Simulation summary

When the Mg_Hf–Si_Hf pair in HfO2 (Pca21, No. 29) is calculated with HSE (remark: some electrons of Mg_Hf–Si_Hf(-4) may be the host's own; Mg_Hf–Si_Hf(-4) may not be converged), the transition level above valence band (-3/-4) is 5.50 eV and the transition level below conduction band (-3/-4) is 0.59 eV.

We ran r²SCAN on P on N's site next to a vacancy of Ga in wurtzite GaN (P63mc) (remark: P_N–v_Ga can rearrange into a lower defect) and found that its transition level above valence band (-1/-2) is 1.79 eV and its transition level above valence band (-2/-3) is 2.47 eV.